Calculated properties

1. CaRhN in P42/mmc: TPSS formation energy -0.54 eV per atom
2. MgAlPO in Cmc2_1: r²SCAN+rVV10 formation energy -1.79 eV per atom
3. K3Na2InO4 in P2_1/c: r2SCAN meta-GGA formation energy -1.53 eV per atom
4. HgInPTe in R3m: r²SCAN+SOC formation energy -0.25 eV per atom
5. Sc8AsSe4S3 in R-3m: r2SCAN meta-GGA formation energy -1.92 eV per atom
6. Rh3In2S2 in R-3m: HSE06 hybrid DFT (remark: doubtful: it includes the strain energy of another functional's geometry) formation energy -0.72 eV per atom
7. BaCdIn3 in I4mm: MS-B86bl formation energy -0.43 eV per atom
8. La2AuSb in P4/mmm: PET-OMat-S (machine-learned potential) formation energy -0.92 eV per atom